Simulation summary

According to r2SCAN, with polar phonons by Feynman's polaron, SbF3 [Ama2] has a mass of the electrons' large polaron of 6.180 mₑ.

At the r2SCAN+rVV10, with polar phonons by Feynman's polaron level, zinc phosphorus trisulfide [C2/m] shows a mass of the electrons' large polaron of 0.395 mₑ.

According to r2SCAN, with polar phonons by Feynman's polaron, AgZn2GaSe4 [I-4] has a mass of the electrons' large polaron of 0.113 mₑ.

At the r2SCAN+rVV10, with polar phonons by Feynman's polaron level, Zn₂GeSe₄ [I4̄] shows a mass of the electrons' large polaron of 0.175 mₑ.